Simulation summary

Ag₂ZnSnS₃Te (space group Cm, #8), ordered Cm structure with 50% unlike-atom pairs by r2SCAN => energy relative to the Cm ordering with 100% unlike pairs 39.51 meV atom⁻¹